Computed values

With r2SCAN+DMFT at 600 K, we obtain for rhombohedral BaNi2(AsO4)2 (R-3, rhombohedral) a relative spectral weight of the magnetic ions at the poorer edge of that gap of 1 %.
With PBEsol+DMFT at 600 K, we obtain for triclinic CoSb2S2O4F12 (P-1, triclinic) a relative spectral weight of the magnetic ions at the poorer edge of that gap of 2 %.